AuGeAs in C2, point defect Si_As, defect formation energy minimized over growth conditions by r²SCAN with HSE06 band edges => formation energy in the 0 charge state with the Fermi level at the valence band maximum 0.60 eV, formation energy in the -1 charge state with the Fermi level at the valence band maximum 0.61 eV
ordered Hg₀.₅Zn₀.₅S in Pmn2₁, point defect Li_Zn, defect formation energy minimized over growth conditions by r²SCAN with HSE06 band edges => formation energy in the +1 charge state with the Fermi level at the valence band maximum 1.27 eV, formation energy in the 0 charge state with the Fermi level at the valence band maximum 0.74 eV, formation energy in the -1 charge state with the Fermi level at the valence band maximum 0.77 eV